Computed values

Compound	Space group	Case	Functional	Remark	Result	experiment
ScZr₃Sn₂C₂	P3m1	-	r²SCAN	-	elastic stiffness C11 242 GPa; elastic stiffness C12 71.2 GPa; elastic stiffness C13 69.1 GPa; elastic stiffness C33 239 GPa; elastic stiffness C44 81.5 GPa; elastic stiffness C14 1.6 GPa	-
Zr₂CO (101̄1)	R3̄m	O termination above Zr	r²SCAN	-	WF 2.91 eV	-
CsK₂LaBr₆	R3	-	r²SCAN+rVV10	-	principal component of the electric field gradient at the cesium site 4.63 ×10²¹ V/m²; ηQ(Cs) 0.00; magnitude of CQ(Cs) 0.384 MHz; highest nuclear quadrupole resonance frequency of cesium 0.082 MHz; principal component of the electric field gradient at the lanthanum site -1.06 ×10²¹ V/m²; ηQ(La) 0.00	-
C₇H₁₈N₂	Cmc2₁	-	r²SCAN+rVV10	-	E_hull 59 meV atom⁻¹; cohesion energy 4.10 eV atom⁻¹; density 1.12 g/cm3	-
Pd₂PtZn	P4/mmm	-	r²SCAN	metallic, and in good metals electrons carry most of the heat	electronic part of the thermal conductivity at 300 K derived from the electrical resistivity via the W–F law 53 W m-1 K-1; K/G 2.92; speed of longitudinal sound waves 4.57 km/s; transverse sound velocity 2.22 km/s; Debye sound velocity vD 2.49 km/s; θD 304 K; minimum phonon thermal conductivity 0.84 W m-1 K-1	-
Mg₂Ti₄CN	P3̄m1	-	r²SCAN	-	average volume per atom 15.0 Å3/atom	-
La₂MgNi₂ (201)	P4/mbm	Ni termination above La	r²SCAN	-	surface energy γ 0.92 J m-2	-
SrWON₂	P1	S on the N site, 1a site at (0.26, 0.71, 0.74)	HSE06	-	E(+/-) - E_VBM 1.24 eV; E_CBM - E(+/-) 0.17 eV	-
NaAg₃Br₃I	Cm	-	r²SCAN	-	computed bandgap energy 2.16 eV	-
Ti₇Co₆	R3̄m	-	r²SCAN	-	average Bader volume per Ti atom 11.3 Å3; average Bader volume per Co atom 15.4 Å3	-
Ba₅MgAg₄	P4/mmm	-	r²SCAN	-	Re(ε) at 633 nm 3.8; imaginary permittivity ε″ at 633 nm 6.1	-
Ti2O3	P-1	-	r²SCAN+U	-	K/G 2.50; speed of longitudinal sound waves 7.93 km/s; transverse sound velocity 4.05 km/s; Debye sound velocity vD 4.54 km/s; θD 611 K; minimum phonon thermal conductivity 1.8 W m-1 K-1	Ti2O3 (α-Al2O3 type (trigonal), R-3c): Debye temperature = 691.7 K (single crystal, 296 K, from elastic constants, from Hill average moduli, ultrasonic pulse); Ti2O3 (α-Al2O3 type, R-3c): longitudinal speed of sound = 8.523 km/s (300 K, Hill average of single-crystal constants, ultrasonic pulse), transverse speed of sound = 4.543 km/s (296 K, Hill average of single-crystal constants, ultrasonic pulse)
La₁₀Si₈O₃ (101̄0) deposited on Ca₄P₂O (001)	-	-	r²SCAN+rVV10	this method failed a lab check: work of separation	work of separation (WoS) 1.32 J m-2	-
CaNi₂Ga₅	Immm	-	r²SCAN	-	principal component of the electric field gradient at the calcium site 2.33 ×10²¹ V/m²; ηQ(Ca) 0.06; magnitude of CQ(Ca) 2.30 MHz; highest nuclear quadrupole resonance frequency of calcium 0.492 MHz; principal component of the electric field gradient at the nickel site 0.60 ×10²¹ V/m²; ηQ(Ni) 0.15	-
BaSiTe₃	P1̄	-	r²SCAN	without LO-TO splitting	maximum zone-center phonon frequency (no LO-TO splitting) 384 1/cm	-
SrCaF2	R-3m	at 300 K	r²SCAN	-	frequency at which the normalised accumulated lattice thermal conductivity reaches 50% 55 1/cm; frequency at which the normalised accumulated lattice thermal conductivity reaches 90% 134 1/cm	-